[revPBE] corundum-type In2O3 (R-3c, rhombohedral): cell volume V (hexagonal axes) = 413.2 Å³, number of atoms in the cell = 30
[DFT (r2SCAN)] Ni2NbIn (Fm-3m): cell volume V = 231.4 Å³, number of atoms in the cell = 16
[MACE-MPA-0 (machine-learned potential)] orthorhombic lutetium niobium oxide Lu3NbO7 (Pnma, orthorhombic): cell volume V (Z = 4) = 569.6 Å³
[DFT (r2SCAN)] Zr7W16SbO64 (R3): cell volume V (hexagonal axes, 528 atoms) = 9314 Å³, volume per atom = 17.64 Å³
[hybrid DFT (HSE06)] AgSn2Te3 (Immm): cell volume V = 348.0 Å³, number of formula units Z = 2
[DFT (PBEsol)] trigonal Ru2Ir intermetallic (P-3m1, trigonal): cell volume V = 81.36 Å³, number of formula units Z = 2
[r2SCAN+D3(BJ)] hexagonal LuHBrI (P63mc, hexagonal): cell volume V = 185.5 Å³, number of formula units Z = 2
[HSE06+D3] HfCl2 (P63/mmc): cell volume V (6 atoms) = 119.7 Å³
[r2SCAN+rVV10] PdH (Fm-3m): cell volume V (8 atoms) = 68.16 Å³, volume per atom = 8.520 Å³
[DFT (r2SCAN)] monoclinic cobalt uranium nitride Co2UN2 (C2/c, monoclinic): cell volume V (Z = 8) = 496.4 Å³
[DFT (PBEsol)] monoclinic Al2Ga2N3Sb (Pm, monoclinic): cell volume V = 117.1 Å³, number of atoms in the cell = 8
[EAM (force field)] Heusler TiPd2Al (Fm-3m): cell volume V (16 atoms) = 265.5 Å³
[r2SCAN+rVV10] orthorhombic magnesium zinc sulfide MgZn2S3 (Imm2, orthorhombic): cell volume V = 244.4 Å³, number of formula units Z = 2
[DFT (r2SCAN)] monoclinic molybdenum silicide Mo7Si3 (P2/m, monoclinic): cell volume V (Z = 8) = 1173 Å³
[r2SCAN+D3(BJ)] tetragonal Ca2NaSbO (P4/mmm, tetragonal): cell volume V (Z = 1) = 104.1 Å³
[EAM (force field)] hexagonal Pd3Ag intermetallic (P63/mmc, hexagonal): cell volume V = 122.1 Å³, number of formula units Z = 2